First-principles data

Calculations on Al2InAs3 in Imm2, no. 44 with r2SCAN yield a V/N of 25 A^3/atom.